Calculated properties

With optB86b-vdW, we obtain for spinel cadmium chromium sulfide (#227) a unit cell volume of 1074 Å³ and a number of atoms in the cell of 56.

With GGA-PBE, we obtain for kalsilite (KAlSiO4) (#173) a unit-cell volume of 209.6 Å³ and a number of atoms in the cell of 14.

With GGA-PBEsol, we obtain for orthorhombic ordered TiSi0.5Ge0.5 (#65) a unit cell volume of 118.6 Å³ and a number of atoms in the cell of 8.

Calculations on tetragonal Y3PtAu2 (#123) with r²SCAN yield a unit cell volume (Z = 1) of 134.4 Å³.

Calculations on HfSn4S8Se2 (P3m1) with r2SCAN+rVV10 yield a unit-cell volume of 352.4 Å³ and a number of atoms in the cell of 15.

With HSEsol, we obtain for tetragonal Cs2Cu2TiSe4 (#132) a unit cell volume of 481.3 Å³ and a number of formula units Z of 2.

With WC, we obtain for ScVGe2 (Pmn21) a unit cell volume of 131.3 Å³, a number of formula units Z of 2 and a volume per atom of 16.41 Å³.

Calculations on monoclinic Cs4Re2O9 (#4) with r²SCAN yield a unit cell volume of 676.2 Å³ and a number of formula units Z of 2.